Computed values

Li₂VO₂ (space group P-3m1, trigonal) by r2SCAN+U => cell volume V 43.65 Å³, number of atoms in the cell 5